Within r2SCAN+rVV10, LaCu2Sb2O4S2 (I4/mmm) is found to have a magnetic moment of 0.00 μB per formula unit.
BaSrHgSn (P4/nmm) was studied in r2SCANh, where its magnetic moment equals 0.00 μB per formula unit.
Within HSE06+D3(BJ), PuNTe (P4/nmm) (remark: another spin order may be lower) is found to have a magnetic moment of 3.48 μB per formula unit.
Ni3TeO6 (nickel orthotellurate) (R3) was studied in HSE06+D3 (remark: D3 may have made this false; in its own antiferromagnetic order), where its magnetic moment equals 0.00 μB per formula unit.